Calculated properties

formula, symmetry, system, method, remark, result, lab value
TbKGeS4, "P21, monoclinic", -, r2SCAN, signs depend on the cell's orientation, second harmonic generation (SHG) coefficient d22 9.95 pm/V; second harmonic generation (SHG) coefficient d23 -2.50 pm/V; second harmonic generation (SHG) coefficient d16 -2.01 pm/V; second harmonic generation (SHG) coefficient d14 0.45 pm/V, -
YbNaGeO4, "Pnma, orthorhombic", -, r2SCAN, -, ρ 5.89 g/cm³, -
Ag8SF6, "R-3, rhombohedral", -, PBEsol, -, formation energy -0.8 eV atom⁻¹, -
GaBiTe, "Cm, monoclinic", -, r²SCAN+rVV10 and r²SCAN, -, α_e 0.169; polaronic binding energy of a conduction electron 3.4 meV; polaron effective mass m*_p (electron) 0.18 m0; α_h 0.301; binding energy of the hole polaron 6.3 meV; m_pol (holes) 0.53 m0, -
AlFe2GeSi, "Pmma, orthorhombic", -, r2SCAN, -, formation energy -0.1 eV atom⁻¹, -
ordered CdSe0.8Te0.2, "I4/mmm, tetragonal", -, PET-MAD-S 1.6 (machine-learned potential), -, lowest zone-centre optic mode frequency (negative when imaginary) 24.83 cm^-1, -
ZrK2Si3O9, "P63/m, hexagonal", "Ba-on-K substitution (Ba_K), at the defect's most favorable μ limit", r²SCAN with HSE06 band edges, further charges may be stable, defect formation energy of the +1 charge state for E_F at the valence band edge -4.31 eV; defect formation energy of the -1 charge state for E_F at the valence band edge 8.44 eV, -
Sn2C, Cmcm, -, r2SCAN, -, net magnetic moment μ 0.0 μ_B/atom, -
Y2RhPtGa4, Amm2, -, r2SCAN, -, stiffness matrix element C44 35.3 GPa; stiffness matrix element C55 58.9 GPa; stiffness matrix element C66 81.3 GPa, -
La3CTe, Pnma, -, r²SCAN+rVV10, -, compression modulus 54 GPa, -
WGeO4, "P4/mmm, tetragonal", under 3 GPa pressure, PBEsol, -, "near-Fermi-level density of states (DOS, window half-width ≈ 0.2 eV) 0.532 states/eV per atom", -
Sc2Ru12Si7, P-6, -, r2SCAN, -, N(E_F) 0.92 per eV per atom, -
Pt2Ir, "I4/mmm, tetragonal", -, r2SCAN, -, "abs. cross section per particle volume (small sphere in water, 400–700 nm) 8.9 μm²/μm³; abs. cross section per particle volume (small sphere in water, 700–1350 nm) 1.7 μm²/μm³", -
CuIr2Y2, "Immm, orthorhombic", -, r2SCAN, -, ε_2^inter(3 eV) 15; ε_2^inter(5 eV) 8.3, -
HfGeTe, "P4/nmm, tetragonal", -, HSE06 with spin–orbit coupling, -, ratio of electrical conductivity to relaxation time at 300 K without doping 270 ×10¹⁸ per Ω m s; ratio of electrical conductivity to relaxation time at 600 K without doping 260 ×10¹⁸ per Ω m s; ratio of electrical conductivity to relaxation time at 900 K without doping 260 ×10¹⁸ per Ω m s, -
hcp Y, "P63/mmc, hexagonal", -, SCAN, -, net magnetic moment μ 0.7 μ_B/atom, -
Mo3CsSe3, "P63/m, hexagonal", -, r²SCAN with spin–orbit coupling, "The undoped crystal's own electrons and holes change the coefficient by 10 μV/K or more up to 10²⁰ per cm³ at 300 K, up to 10²⁰ at 600 K and up to 10²⁰ at 900 K, and the second set's often at heavier doping and lower temperature too. Those values, of which some even have their sign reversed, hang on the gap, and on giving electrons and holes the same relaxation time. r2SCAN usually makes a gap too narrow. HSE06 gives these bands a gap of 0.02 eV", intrinsic a-axis conductivity per unit relaxation time (σ_a/τ) at T = 300 K 0.0054 ×10¹⁸ per Ω m s; intrinsic a-axis conductivity per unit relaxation time (σ_a/τ) at T = 600 K 0.021 ×10¹⁸ per Ω m s; intrinsic a-axis conductivity per unit relaxation time (σ_a/τ) at T = 900 K 0.053 ×10¹⁸ per Ω m s; c-axis electrical conductivity per relaxation time σ/τ of the undoped material at 300 K 160 ×10¹⁸ per Ω m s; c-axis electrical conductivity per relaxation time σ/τ of the undoped material at 600 K 190 ×10¹⁸ per Ω m s; c-axis electrical conductivity per relaxation time σ/τ of the undoped material at 900 K 190 ×10¹⁸ per Ω m s, -
NiAl(110) [Pm-3m] on ScNiSb(110) [F-43m], -, -, r²SCAN+rVV10, this method failed a lab check: work of separation, work per unit area to separate the interface into two free surfaces 2.28 J/m^2, -
Co2PbRbBr8, "R-3, rhombohedral", -, HSE06, -, maximum absolute site-projected moment within Co spheres 2.60 Bohr magnetons; maximum absolute site-projected moment within Pb spheres 0.12 Bohr magnetons; maximum absolute site-projected moment within Br spheres 0.11 Bohr magnetons, -
Sr3Al2Si2, Immm, -, r2SCAN, -, phonon energy ħω below which 50% of the resistivity ρ(77 K) arises 15 meV, -
ZnNbHf, "Amm2, orthorhombic", -, r2SCAN, -, plasma energy 3.33 eV; √⟨v_F²⟩ 2.90 ×10⁵ m/s; bulk resistivity × electron mean free path 14.0 ×10⁻¹⁶ Ω m²; lowest Drude plasma frequency 2.41 eV; highest plasma frequency ω_p in any direction 4.32 eV; product of resistivity and electron mean free path along the most favourable axis 9.00 ×10⁻¹⁶ Ω m², -
Ba3GeO5, R3m, -, HSE06, -, high-frequency dielectric constant 3.23; refr. index 1.80; birefringence 0.005; below-bandgap Fresnel reflectance 0.081; electronic part of the polarisability (α_el) 17.7 Å³ per formula unit, "Ba3GeO5 (tetragonal): refractive index = 1.91 (at 589 nm, greatest principal value)"
Ti7Sr5O19, "Pmma, orthorhombic", -, r²SCAN+U, -, average volume per atom 12 Å^3/atom, -
Al16Ir7Ti6, "Fm-3m, cubic", -, r2SCAN, -, average vacancy-set energy 1.75 eV, -